Computed values

2H-moly disulfide | an optimally tuned hybrid (PBE-based, with a spin-orbit correction) | computed excess of the least direct gap over the band gap, by the optimally tuned hybrid: 0.64 eV
K2InBiBr6 (R3), As substituting for Bi, 1 in 4 | PBE0-1/3 | computed widest gap near the Fermi level: 3.255 eV | computed gap between filled and empty levels: 3.255 eV
NiScF5 (No. 15) | r2SCAN+U | mean Bader charge (Ni): 1.53 e | mean Bader charge (Sc): 2.27 e | mean Bader charge (F): -0.76 e
Y3CuGeS7 (No. 173), vacancy on the yttrium sublattice, growth conditions most conducive to defect formation | r2SCAN with HSE06 band edges | formation energy with Fermi level at valence band top (charge +3): 1.89 eV | formation energy with Fermi level at valence band top (charge +1): 2.06 eV | formation energy with Fermi level at valence band top (charge -2): 3.96 eV | formation energy with Fermi level at valence band top (charge -3): 5.31 eV